Calculated properties

Within HSE06, monoclinic MgNiTi3SnO10 (P2/m, #10) is found to have a unit cell volume of 372.8 Å³ and a number of formula units Z of 2.

Within r2SCAN, Li2Ca2Si2O7 (P6122) is found to have a unit cell volume of 923.5 Å³ and a number of formula units Z of 6.

Within optB88-vdW, monoclinic WSTe (Cm, #8) is found to have a unit cell volume of 270.5 Å³ and a number of atoms in the cell of 12.

tetragonal scandium iron aluminum carbide (Sc2FeAlC) (P4/mmm, #123) was studied in r2SCAN+rVV10, where its unit cell volume equals 74.71 Å³ and its number of atoms in the cell equals 5.

Within PBEsol, SnSi5 (P2/m) is found to have a unit cell volume of 264.2 Å³, a number of atoms in the cell of 12 and a volume per atom of 22.02 Å³.

tetragonal calcium mercury germanide (CaHgGe) (P4/nmm, #129) was studied in r2SCAN, where its unit cell volume equals 145.7 Å³ and its number of formula units Z equals 2.

Within optPBE-vdW, monoclinic ZnHg4SSeTe3 (Cm, #8) is found to have a unit cell volume of 644.4 Å³ and a number of formula units Z of 2.

tetragonal TiNbMoAl5 intermetallic (P4/mmm, #123) was studied in revTPSS, where its unit cell volume (8 atoms) equals 125.5 Å³.

cubic cesium thorium chloride (Cs2ThCl6) (Fm-3m, #225) was studied in r2SCAN+rVV10, where its unit cell volume equals 1198 Å³, its number of formula units Z equals 4 and its volume per atom equals 33.27 Å³.

trigonal S (sulfur) (P3221, #154) was studied in r2SCAN+D3(BJ), where its unit cell volume (9 atoms) equals 216.0 Å³.

SnSiO4 (I41/amd) was studied in r2SCAN, where its unit cell volume equals 253.7 Å³ and its number of formula units Z equals 4.

cubic zinc cobalt selenide (ZnCo4Se8) (F-43m, #216) was studied in r2SCAN, where its unit cell volume equals 996.8 Å³ and its number of formula units Z equals 4.

triclinic LiTiVC14S4 (P1, #1) was studied in r2SCAN, where its unit cell volume (Z = 2) equals 513.7 Å³ and its volume per atom equals 12.23 Å³.

Within PBEsol, orthorhombic FeCo2Ru5 intermetallic (Cmmm, #65) (remark: not the ground state) is found to have a unit cell volume (Z = 2) of 195.6 Å³.

PdAl4Ge (I41/amd) was studied in r2SCAN, where its unit cell volume equals 427.7 Å³ and its number of atoms in the cell equals 24.

Within PET-MAD-S 1.6 (machine-learned potential), tetragonal ordered SnS0.5Te0.5 (P4/mmm, #123) is found to have a unit cell volume (4 atoms) of 115.6 Å³.